crystal  symmetry  method  result
TaHfFeO6  P-42_1m  GGA-PBE  unit cell volume (Z = 2) 213.3 Å³; volume per atom 11.85 Å³
ReNdGe  P4/nmm  PET-OMat-S (machine-learned potential)  conventional cell volume 126.4 Å³; number of atoms in the cell 6; volume per atom 21.06 Å³
HfRuRhIn  P42/mmc  r2SCAN meta-GGA  cell volume (Z = 2) 132.1 Å³
PbGe3Te4  Pm-3m  GGA-PBEsol  volume of the conventional unit cell (Z = 1) 222.3 Å³
IrSr6O  P-31m  DFT-LDA  volume of the unit cell (Z = 1) 281.0 Å³; volume per atom 35.12 Å³
ScSb3Se6  R-3m  r²SCAN+rVV10  unit cell volume (hexagonal axes, 60 atoms) 1596 Å³; volume per atom 26.60 Å³
WSeTe  C2/m  r²SCAN+D3(BJ)  unit cell volume (Z = 4) 285.0 Å³
AgYS2  P3m1  r²SCAN+D3(BJ)-ATM  cell volume V 92.20 Å³; number of formula units Z 1
W3Te2Br2  R3  r²SCAN+D4  unit cell volume (hexagonal axes) 1064 Å³; number of atoms in the cell 42
In3Cu3Se2S4  P-4m2  r2SCAN meta-GGA  cell volume V 267.5 Å³; number of formula units Z 1
Lu4S  R-3m  r²SCAN+SOC  volume of the conventional unit cell (hexagonal axes) 390.7 Å³; number of formula units Z 3
SnGe  Imm2  HSE06 hybrid DFT  volume of the conventional unit cell 460.2 Å³; number of formula units Z 8
C54 TiSi2  Fddd  PW91  cell volume V (Z = 8) 342.4 Å³
MgZn5O6  P3m1  PET-OMat-S (machine-learned potential)  cell volume V (Z = 1) 148.6 Å³; volume per atom 12.38 Å³
AlCo2YC  Cmcm  r2SCAN meta-GGA  unit cell volume (20 atoms) 271.8 Å³; volume per atom 13.59 Å³
AgAu4Ni  P4/mmm  EAM (force field)  conventional cell volume (6 atoms) 95.75 Å³